formula	symmetry	case	functional	remark	result
C13H9N2O3ReS	P-1	-	r2SCAN+rVV10	-	modulus of the sulfur nuclear quadrupole coupling e²Qq/h 28.6 MHz; maximum sulfur nuclear quadrupole resonance (NQR) frequency 15.7 MHz
YPdIn	P-62m	-	r2SCAN meta-GGA	-	total e–ph coupling constant 0.75; relative contribution of the three lowest phonon branches to λ 26 %; SC transition temperature (Tc) 3.9 K; T<sub>c</sub>^aniso 4.1 K; T<sub>c</sub>^McMillan 4.2 K; Tc (Allen-Dynes) 4.4 K
La<sub>2</sub>Ir<sub>5</sub>B<sub>2</sub>	R-3m	-	r2SCAN meta-GGA	-	calculated SOC-corrected band gap 0.00 eV
m-ZrO<sub>2</sub>	-	defect pair of F replacing O and the O vacancy (FO–VO)	HSE06 hybrid DFT	shallow levels aren't counted	highest thermodynamically stable charge state 3 e; minimum stable defect charge q -1 e
YSc<sub>4</sub>AlN<sub>6</sub>	Pmmm	-	r2SCAN meta-GGA	-	ΔH<sub>f</sub> -1.9 eV per atom
K2PbHgO4	P2/m	-	r2SCAN shifted to the HSE06 gap	-	calculated optical absorption onset relative to E<sub>g</sub> 0.75 eV; threshold energy for direct absorption of 10 per micrometer 3.21 eV; α<sub>dir</sub>(589 nm) 1.0 per μm; ideal solar conversion efficiency of a 0.5 micron thick PV cell without phonon-assisted absorption 15.3 %
MnNi<sub>5</sub>Zn<sub>4</sub>	P4/mmm	-	r2SCAN meta-GGA	-	incompressibility 166 GPa
Mg<sub>2</sub>Sb<sub>2</sub>O<sub>7</sub>	C2/m	-	r2SCAN meta-GGA	-	hole eff. mass (directional harmonic avg.) 4.217 mₑ; isotropic shear modulus μ (Hill approximation) 40.53 GPa; polycrystalline Young's modulus (Hill) 106.7 GPa; Hill-averaged Poisson ratio 0.317; polycrystalline longitudinal sound velocity 5.809 km s⁻¹
LaIrSn3	I4mm	-	DFT (PBEsol)	-	average DOS within approximately ±0.2 eV of the Fermi level 0.349 states/eV per atom; isotropic shear modulus μ (Hill approximation) 26.02 GPa; polycrystalline Young's modulus (Hill) 71.15 GPa; elastic tensor component C<sub>11</sub> 146.8 GPa; elastic tensor component C<sub>12</sub> 50.78 GPa; elastic tensor component C<sub>13</sub> 67.65 GPa
Ba2ScInS5	Cmc21	-	r2SCAN+rVV10	without LO-TO splitting	top zone-centre optical mode 363 1/cm
NaCa<sub>2</sub>TcN<sub>4</sub>	Pmn2<sub>1</sub>	-	r2SCAN shifted to the HSE06 gap	-	index of refraction along a at a wavelength of 589 nm 2.52; refractive index n<sub>b</sub> at 589 nm 2.51; refractive index along the c axis at 589 nm 2.43
SbF<sub>5</sub>	I4/m	-	r2SCAN+rVV10	-	Pugh's ratio B/G 1.29; v<sub>l</sub> 3.76 km s⁻¹; transverse acoustic velocity 2.32 km s⁻¹; average sound speed v<sub>avg</sub> 2.56 km s⁻¹; T<sub>Debye</sub> 323 K; lower limit of lattice thermal conductivity 0.84 W/(m K)
In<sub>2</sub>BNP<sub>2</sub>	Cm	-2.25% axial strain along [001] at fixed cross-section	AM05	-	average DOS within approximately ±0.2 eV of the Fermi level 0.040 states/eV per atom
Ga<sub>3</sub>AlN<sub>4</sub>	Pm	Mg replacing Al (MgAl)	r2SCAN with HSE06 band edges	further charges may be stable	acceptor ionization energy (0/1-) 0.49 eV; E<sub>c</sub> − ε(0/1-) 3.23 eV
amorphous silicon calcium oxynitride (Si<sub>0.95</sub>Ca<sub>0.05</sub>O<sub>0.279</sub>N<sub>1.114</sub>)	-	-	r2SCAN meta-GGA	a learned potential made the glass	static relative permittivity 8.340
RbCaScCl<sub>6</sub>	P-31c	-	r2SCAN+rVV10	-	modulus of elasticity in shear 6.5 GPa; Young's modulus 17.1 GPa; Poisson coefficient 0.33; ρ 2.28 g/cm³; bulk modulus 12.9 GPa; universal anisotropy 3.1
Au<sub>2</sub>HfS<sub>3</sub>	P2<sub>1</sub>/m	-	r2SCAN+rVV10	-	magnetization M 0.0 μB per atom
Rb<sub>2</sub>PuI<sub>4</sub>Cl<sub>2</sub>	C2/m	-	r2SCAN+U	-	abs(m<sub>spin</sub>) on Pu (SOC) 3.85 μB
HgZnSSe	P3m1	+3% biaxial strain in the (0001) plane, other dimensions held	AM05	-	elastic strain energy 14.72 meV/atom; average in-plane stress (tensile positive) 3.135 GPa
fcc Ni (111)/tetragonal CuAlS<sub>2</sub> (101) stack	-	-	r2SCAN+rVV10	-	d<sub>min</sub> (film–substrate) 2.19 Å; interface dipole -0.0608 eV
In15ReSe16S8	P1	-	r2SCAN+rVV10	-	modulus of elasticity in shear 8 GPa; Young's modulus 22 GPa
lithium barium tin selenide Li2BaSnSe4	I-42m, no. 121	-	r2SCAN+rVV10	-	minimum Sn–Se interatomic distance 2.53 Å; minimum Li–Se interatomic distance 2.64 Å; minimum Ba–Se interatomic distance 3.31 Å
CaZn3Al	I4mm	-	r2SCAN meta-GGA	-	ΔH<sub>f</sub> -0.2 eV per atom
Y3HfRu4	P4/mmm	-	r2SCAN meta-GGA	-	ε″ (interband, 0.5 eV) 43; ε″ (interband, 0.75 eV) 16; ε″ (interband, 1 eV) 7.3; ε″ (interband, 1.25 eV) 9.7; ε″ (interband, 1.5 eV) 15; ε″ (interband, 2 eV) 14
V<sub>2</sub>Cr<sub>2</sub>Al	R-3m	-	r2SCAN meta-GGA	-	plasma frequency 2.46 eV; rms Fermi velocity ⟨v_F²⟩^(1/2) 1.76 ×10⁵ m/s; ρ<sub>0</sub> × λ 15.6 ×10⁻¹⁶ Ω m²; minimum unscreened plasma frequency 1.97 eV; maximum Drude plasma frequency 2.67 eV; ρλ product along the best axis 13.1 ×10⁻¹⁶ Ω m²
NaNiVO4	Imma	-	r2SCAN meta-GGA	-	V/N 11 Å3/atom
IrAl<sub>3</sub>	P6<sub>3</sub>/mmc	(0001) face, t<sub>film</sub> = 3.9 Å	r2SCAN meta-GGA	-	vacuum work function 3.4 eV
CaPtBi	F-43m	-	r2SCAN+rVV10	-	plasma frequency 4.62 eV; rms Fermi velocity ⟨v_F²⟩^(1/2) 5.74 ×10⁵ m/s; ρ<sub>0</sub> × λ 14.1 ×10⁻¹⁶ Ω m²
TaNiPtCu	I-4m2	-	r2SCAN meta-GGA	-	unscreened intraband plasma energy 2.37 eV; minimum unscreened plasma energy over polarizations 1.55 eV; lowest volume plasmon energy E<sub>p</sub> 14.94 eV; solar absorptance of an opaque sample 46 %; daylight transmittance of a 10 nm film 16 %; energy width ΔE of the hyperbolic window 0.00 eV
C<sub>19</sub>H<sub>13</sub>ClN<sub>2</sub>	P-1	-	r2SCAN+rVV10	-	electron effective mass perpendicular to the ac plane 1.9 mₑ; electron effective mass at 11° from the normal to the bc plane 4.4 mₑ; effective electron mass at 9° to the c direction 6.1 mₑ
C14 Laves phase TiFe<sub>2</sub>	-	-	r2SCAN meta-GGA	-	volume magnetization μ<sub>0M</sub> 1.00 T; P(E<sub>F</sub>) -11 %
NbSn<sub>2</sub>	I4/mmm	(100) face, t<sub>film</sub> = 7.3 Å	AM05	doubtful: it includes the strain energy of another functional's geometry	specific surface energy 1.6 J m⁻²